{"formula": "Ba(OH)F", "sg": "Imm2", "xc": "r2SCAN+rVV10", "largest squared coupling factor of the longitudinal thickness mode [%]": 0.2, "piezoelectric charge coefficient d33 along the direction of its maximum [pC/N]": 2.0, "piezoelectric coefficient e33 along the direction of its maximum [C/m2]": 0.13, "largest transverse piezoelectric stress coefficient e31,f of a film clamped in plane [C/m2]": 0.17, "maximum piezoelectric voltage constant g33 [mV m/N]": 28.3, "largest ratio of the squared effective piezoelectric coefficient e31,f to the absolute permittivity [GPa]": 0.4}
{"formula": "ordered Cs₀.₂Li₀.₈Cl", "sg": "Amm2", "xc": "r2SCAN", "largest squared coupling factor of the longitudinal thickness mode [%]": 14.4, "piezoelectric charge coefficient d33 along the direction of its maximum [pC/N]": 33.2, "piezoelectric coefficient e33 along the direction of its maximum [C/m2]": 0.53, "largest transverse piezoelectric stress coefficient e31,f of a film clamped in plane [C/m2]": 0.53, "maximum piezoelectric voltage constant g33 [mV m/N]": 433.7, "largest ratio of the squared effective piezoelectric coefficient e31,f to the absolute permittivity [GPa]": 4.4}
{"formula": "BiGaO₃", "sg": "R3c", "xc": "r2SCAN", "largest squared coupling factor of the longitudinal thickness mode [%]": 39.6, "piezoelectric charge coefficient d33 along the direction of its maximum [pC/N]": 188.9, "piezoelectric coefficient e33 along the direction of its maximum [C/m2]": 5.13, "largest transverse piezoelectric stress coefficient e31,f of a film clamped in plane [C/m2]": 9.03, "maximum piezoelectric voltage constant g33 [mV m/N]": 150.2, "largest ratio of the squared effective piezoelectric coefficient e31,f to the absolute permittivity [GPa]": 95.9}
{"formula": "Li₂CaSiO₄ (lithium calcium silicate)", "sg": "Pmc2₁", "xc": "r2SCAN", "largest squared coupling factor of the longitudinal thickness mode [%]": 3.5, "piezoelectric charge coefficient d33 along the direction of its maximum [pC/N]": 8.1, "piezoelectric coefficient e33 along the direction of its maximum [C/m2]": 0.66, "largest transverse piezoelectric stress coefficient e31,f of a film clamped in plane [C/m2]": 1.32, "maximum piezoelectric voltage constant g33 [mV m/N]": 72.0, "largest ratio of the squared effective piezoelectric coefficient e31,f to the absolute permittivity [GPa]": 16.1}
{"formula": "chalcopyrite lithium indium telluride", "xc": "r2SCAN", "largest squared coupling factor of the longitudinal thickness mode [%]": 0.1, "piezoelectric charge coefficient d33 along the direction of its maximum [pC/N]": 1.6, "piezoelectric coefficient e33 along the direction of its maximum [C/m2]": 0.05, "largest transverse piezoelectric stress coefficient e31,f of a film clamped in plane [C/m2]": 0.05, "maximum piezoelectric voltage constant g33 [mV m/N]": 19.4, "largest ratio of the squared effective piezoelectric coefficient e31,f to the absolute permittivity [GPa]": 0.0}
{"formula": "CsBrO₃ (cesium bromate)", "sg": "R3m", "xc": "r2SCAN", "largest squared coupling factor of the longitudinal thickness mode [%]": 7.2, "piezoelectric charge coefficient d33 along the direction of its maximum [pC/N]": 14.0, "piezoelectric coefficient e33 along the direction of its maximum [C/m2]": 0.33, "maximum piezoelectric voltage constant g33 [mV m/N]": 264.8, "hydrostatic piezoelectric coefficient dh [pC/N]": 10.8, "largest shear piezoelectric strain constant [pC/N]": 25.5}
{"formula": "La₂NSeF", "sg": "P3m1", "xc": "r2SCAN", "largest squared coupling factor of the longitudinal thickness mode [%]": 0.9, "piezoelectric charge coefficient d33 along the direction of its maximum [pC/N]": 5.9, "piezoelectric coefficient e33 along the direction of its maximum [C/m2]": 0.46, "largest transverse piezoelectric stress coefficient e31,f of a film clamped in plane [C/m2]": 0.65, "maximum piezoelectric voltage constant g33 [mV m/N]": 35.1, "largest ratio of the squared effective piezoelectric coefficient e31,f to the absolute permittivity [GPa]": 2.6}
{"formula": "RaSrMg₂S₄", "sg": "Cm", "xc": "r2SCAN+rVV10", "largest squared coupling factor of the longitudinal thickness mode [%]": 1.4, "piezoelectric charge coefficient d33 along the direction of its maximum [pC/N]": 18.0, "piezoelectric coefficient e33 along the direction of its maximum [C/m2]": 0.38, "largest transverse piezoelectric stress coefficient e31,f of a film clamped in plane [C/m2]": 0.74, "maximum piezoelectric voltage constant g33 [mV m/N]": 154.2, "largest ratio of the squared effective piezoelectric coefficient e31,f to the absolute permittivity [GPa]": 4.1}
{"formula": "Ca13Mg8Te7O42", "sg": "R3", "xc": "r2SCAN", "largest squared coupling factor of the longitudinal thickness mode [%]": 5.3, "piezoelectric charge coefficient d33 along the direction of its maximum [pC/N]": 13.7, "piezoelectric coefficient e33 along the direction of its maximum [C/m2]": 2.62, "largest transverse piezoelectric stress coefficient e31,f of a film clamped in plane [C/m2]": 1.09, "maximum piezoelectric voltage constant g33 [mV m/N]": 23.6, "largest ratio of the squared effective piezoelectric coefficient e31,f to the absolute permittivity [GPa]": 3.5}
{"formula": "CaBO₂(OH)", "sg": "P2₁", "xc": "r2SCAN", "largest squared coupling factor of the longitudinal thickness mode [%]": 1.0, "piezoelectric charge coefficient d33 along the direction of its maximum [pC/N]": 1.9, "piezoelectric coefficient e33 along the direction of its maximum [C/m2]": 0.34, "largest transverse piezoelectric stress coefficient e31,f of a film clamped in plane [C/m2]": 0.21, "maximum piezoelectric voltage constant g33 [mV m/N]": 33.2, "largest ratio of the squared effective piezoelectric coefficient e31,f to the absolute permittivity [GPa]": 0.7}
{"formula": "AlTaO₄ (aluminum tantalate)", "sg": "I4₁md", "xc": "r2SCAN", "largest squared coupling factor of the longitudinal thickness mode [%]": 1.3, "piezoelectric charge coefficient d33 along the direction of its maximum [pC/N]": 2.5, "piezoelectric coefficient e33 along the direction of its maximum [C/m2]": 1.05, "largest transverse piezoelectric stress coefficient e31,f of a film clamped in plane [C/m2]": 0.41, "maximum piezoelectric voltage constant g33 [mV m/N]": 15.1, "largest ratio of the squared effective piezoelectric coefficient e31,f to the absolute permittivity [GPa]": 0.7}
{"formula": "hexagonal barium iodide", "xc": "r2SCAN", "largest squared coupling factor of the longitudinal thickness mode [%]": 6.8, "piezoelectric charge coefficient d33 along the direction of its maximum [pC/N]": 34.8, "piezoelectric coefficient e33 along the direction of its maximum [C/m2]": 0.52, "largest transverse piezoelectric stress coefficient e31,f of a film clamped in plane [C/m2]": 0.83, "maximum piezoelectric voltage constant g33 [mV m/N]": 251.3, "largest ratio of the squared effective piezoelectric coefficient e31,f to the absolute permittivity [GPa]": 6.3}
{"formula": "NaLi₂BrCl₂", "sg": "Cmc2₁", "xc": "r2SCAN", "largest squared coupling factor of the longitudinal thickness mode [%]": 16.7, "piezoelectric charge coefficient d33 along the direction of its maximum [pC/N]": 38.8, "piezoelectric coefficient e33 along the direction of its maximum [C/m2]": 0.52, "maximum piezoelectric voltage constant g33 [mV m/N]": 499.1, "hydrostatic piezoelectric coefficient dh [pC/N]": 8.0, "largest shear piezoelectric strain constant [pC/N]": 45.1}
{"formula": "rhombohedral CsGeBr3", "sg": "R3m", "xc": "r2SCAN+rVV10", "largest squared coupling factor of the longitudinal thickness mode [%]": 16.2, "piezoelectric charge coefficient d33 along the direction of its maximum [pC/N]": 28.6, "piezoelectric coefficient e33 along the direction of its maximum [C/m2]": 0.68, "maximum piezoelectric voltage constant g33 [mV m/N]": 223.6, "hydrostatic piezoelectric coefficient dh [pC/N]": 35.2, "largest shear piezoelectric strain constant [pC/N]": 27.8}
{"formula": "NaSrBrCl₂", "sg": "P6₃mc", "xc": "r2SCAN", "largest squared coupling factor of the longitudinal thickness mode [%]": 25.5, "piezoelectric charge coefficient d33 along the direction of its maximum [pC/N]": 68.4, "piezoelectric coefficient e33 along the direction of its maximum [C/m2]": 0.80, "largest transverse piezoelectric stress coefficient e31,f of a film clamped in plane [C/m2]": 0.48, "maximum piezoelectric voltage constant g33 [mV m/N]": 488.3, "largest ratio of the squared effective piezoelectric coefficient e31,f to the absolute permittivity [GPa]": 2.3}
{"formula": "Ba₄OI₆", "sg": "P6₃mc", "xc": "r2SCAN+rVV10", "largest squared coupling factor of the longitudinal thickness mode [%]": 0.9, "piezoelectric charge coefficient d33 along the direction of its maximum [pC/N]": 7.0, "piezoelectric coefficient e33 along the direction of its maximum [C/m2]": 0.16, "largest transverse piezoelectric stress coefficient e31,f of a film clamped in plane [C/m2]": 0.12, "maximum piezoelectric voltage constant g33 [mV m/N]": 91.2, "largest ratio of the squared effective piezoelectric coefficient e31,f to the absolute permittivity [GPa]": 0.2}
{"formula": "RbTaOCl₄", "sg": "C2", "xc": "r2SCAN+rVV10", "largest squared coupling factor of the longitudinal thickness mode [%]": 43.6, "piezoelectric charge coefficient d33 along the direction of its maximum [pC/N]": 30.2, "piezoelectric coefficient e33 along the direction of its maximum [C/m2]": 2.39, "largest transverse piezoelectric stress coefficient e31,f of a film clamped in plane [C/m2]": 0.67, "maximum piezoelectric voltage constant g33 [mV m/N]": 194.2, "largest ratio of the squared effective piezoelectric coefficient e31,f to the absolute permittivity [GPa]": 6.0}